DFT results

OFR2 run on Pb2HfGeN4 (Cm, no. 8) finished: unit cell volume (Z = 2) = 258.2 Å³